At the r2SCAN level, cubic Cs2NaSbF6 (space group Fm-3m) shows a magnetic moment of 0.00 μB per atom.

According to PBE, FeZrCl6 (space group P-31c) has a formation energy of -1.44 eV per atom.